{"formula": "LiZn2CoMn2O8", "sg": "Cmc21, orthorhombic", "xc": "r2SCAN+U", "swelling with the Li, against the emptied crystal [%]": 3.4, "mean voltage for removing all the Li [V]": 4.09, "mean binding energy of the Li [eV]": 4.09, "energy above rivals with all the Li removed [meV per atom]": 52, "largest strain on taking out all its Li [%]": 2.9}